DFT results

NbW2Re4 (I4mm)
functional: WC
N(E) within ~0.2 eV of E_F: 0.848 states/eV per atom

BaMg2Au2 (I4/mmm)
functional: HSE06 hybrid DFT
N(E) within ~0.2 eV of E_F: 0.409 states/eV per atom
VRH shear modulus G: 19.15 GPa
Young's modulus (Voigt–Reuss–Hill average): 50.32 GPa
second-order elastic constant C11: 66.44 GPa
second-order elastic constant C12: 34.75 GPa
second-order elastic constant C13: 34.08 GPa

Ni2Cu (P-3m1), +1.5% biaxial strain in the (0001) plane
functional: LDA (VWN)
N(E) within ~0.2 eV of E_F: 1.414 states/eV per atom
mean Fermi velocity ⟨v_F⟩: 2.364 10⁵ m/s
degree of spin polarisation around E_F: -67.26 %
largest atomic spin magnetic moment: 0.450 μ_B

TiCu2Al (Fm-3m), biaxially strained by +1.6% in the (001) plane, cell otherwise fixed
functional: DFT-LDA
N(E) within ~0.2 eV of E_F: 0.420 states/eV per atom
mean Fermi velocity ⟨v_F⟩: 4.990 10⁵ m/s
E(ε) − E(0): 6.629 meV/atom
avg. in-plane stress (+ = tension): 5.001 GPa